DFT results

Q: What does r²SCAN+rVV10 give for Ti6Sn4W3MoO32 [P1]?
A: The density is 6.15 g/cm^3, the signed distance to the hull of all other phases (positive above) is 20 meV per atom and the cohesive energy is 6.20 eV per atom.

Task: estimate the HSE06 result for Cu2Sb-type MnAlGe [P4/nmm] (+1% biaxial strain in the (110) plane).
Answer: average DOS within approximately ±0.2 eV of the Fermi level 0.257 states/eV per atom, degree of spin polarisation around E$_{F}$ -7.84 % and maximum spin magnetic moment on a single atom 3.878 Bohr magnetons
Experimentally, unstrained MnAlGe (Cu2Sb type, P4/nmm) has an ordered moment of 1.7 μB (for Mn, M(I) site).